Task: estimate the r2SCAN result for KCu2O2 [Cmcm].
Answer: cell volume V 283.4 Å³, number of formula units Z 4 and volume per atom 14.17 Å³

Task: estimate the r2SCAN result for tetragonal Be2Ni2Ru [#139].
Answer: cell volume V (Z = 2) 99.40 Å³

Task: estimate the PBE result for rock-salt CHf [#225].
Answer: cell volume V (8 atoms) 101.1 Å³

Task: estimate the GFN1-xTB (tight binding) result for cubic Rh7Zn [#225].
Answer: cell volume V 450.3 Å³, number of atoms in the cell 32 and volume per atom 14.07 Å³

Q: What does MACE-MPA-0 (machine-learned potential) give for NaBi2NbO6 [P21/c]?
A: The cell volume V (Z = 2) is 286.8 Å³.

Q: What does HSE06+D3 give for orthorhombic CF6O [#36]?
A: The cell volume V is 517.8 Å³, the number of formula units Z is 4 and the volume per atom is 16.18 Å³.

Q: What does vdW-DF3-opt1 give for beta-O2Pb [#136]?
A: The cell volume V is 86.41 Å³ and the number of formula units Z is 2.

Task: estimate the r2SCAN+U+rVV10 result for monoclinic AgCl6FeRb2 [#12].
Answer: cell volume V (20 atoms) 510.8 Å³ and volume per atom 25.54 Å³

Task: estimate the r2SCAN+rVV10 result for K3TeF [Pm-3m].
Answer: cell volume V (Z = 1) 141.6 Å³ and volume per atom 28.32 Å³

Q: What does r2SCAN give for hexagonal La5Nd2O10 [#194]?
A: The cell volume V is 558.3 Å³, the number of atoms in the cell is 34 and the volume per atom is 16.42 Å³.

Task: estimate the r2SCAN result for orthorhombic Cs2F8U [#44].
Answer: cell volume V 439.8 Å³ and number of atoms in the cell 22

Q: What does PBEsol give for tetragonal N2OTi2 [#139]?
A: The cell volume V (Z = 2) is 139.5 Å³.

Task: estimate the r2SCAN result for tetragonal CaP2Pd2 [#139].
Answer: cell volume V (10 atoms) 166.6 Å³

Q: What does r2SCAN+rVV10 give for FeVO3 [P63/mmc]?
A: The cell volume V is 104.4 Å³ and the number of formula units Z is 2.

Q: What does SevenNet-l3i5 (machine-learned potential) give for AgPdMn2As2 [P-4m2] (remark: not the ground state)?
A: The cell volume V is 99.87 Å³ and the number of formula units Z is 1.

Task: estimate the r2SCAN result for monoclinic SSe3Sn3 [#11].
Answer: cell volume V 426.9 Å³ and number of atoms in the cell 14

Q: What does r2SCAN give for SrCdOsO5 [C2/c]?
A: The cell volume V (Z = 4) is 434.9 Å³.

Q: What does GFN1-xTB (tight binding) give for trigonal MoNbSSe3 [#156] (remark: doubtful: it relaxed to a cell whose proportions differ from the given one's by over 8%)?
A: The cell volume V (12 atoms) is 218.5 Å³.

Task: estimate the r2SCAN result for tetragonal ordered Hf0.2Ti0.8N [#87].
Answer: cell volume V 199.9 Å³ and number of atoms in the cell 20

Q: What does PBEsol give for tetragonal Nb5Zn [#123]?
A: The cell volume V (6 atoms) is 102.4 Å³.

Task: estimate the r2SCAN result for orthorhombic HgIn2S4 [#25].
Answer: cell volume V (7 atoms) 183.6 Å³ and volume per atom 26.23 Å³

Task: estimate the PET-MAD-S 1.6 (machine-learned potential) result for WMo [Cmmm].
Answer: cell volume V (12 atoms) 190.7 Å³

Task: estimate the SevenNet-0 (machine-learned potential) result for monoclinic CoNi4Sn [#12].
Answer: cell volume V 146.5 Å³, number of atoms in the cell 12 and volume per atom 12.21 Å³

Task: estimate the PBE result for tetragonal AlN2Ti [#115].
Answer: cell volume V (4 atoms) 46.10 Å³

Task: estimate the r2SCAN result for tetragonal AuIrPt2 [#123].
Answer: cell volume V 62.32 Å³, number of formula units Z 1 and volume per atom 15.58 Å³

Task: estimate the vdW-DF2 result for Ba2In3Si [Amm2].
Answer: cell volume V (Z = 2) 445.0 Å³

Task: estimate the PBE result for Pt3Cd3Sn2 [Pmm2].
Answer: cell volume V 171.4 Å³, number of formula units Z 1 and volume per atom 21.42 Å³

Q: What does PBEsol give for rhombohedral CdMgSe2 [#160]?
A: The cell volume V (hexagonal axes) is 326.1 Å³ and the number of formula units Z is 3.

Q: What does PBEsol give for rhombohedral Ag3BiCa4 [#166]?
A: The cell volume V (hexagonal axes, 24 atoms) is 612.8 Å³.

Q: What does r2SCAN+D3(BJ)-ATM give for Ba2SrCu3O6 [C2/m]?
A: The cell volume V is 343.7 Å³ and the number of atoms in the cell is 24.

Q: What does PBE give for monoclinic Al3InP2Sb2 [#8]?
A: The cell volume V is 424.6 Å³, the number of formula units Z is 2 and the volume per atom is 26.54 Å³.

Q: What does r2SCAN+D4 give for β-Cl4Se?
A: The cell volume V (80 atoms) is 2166 Å³.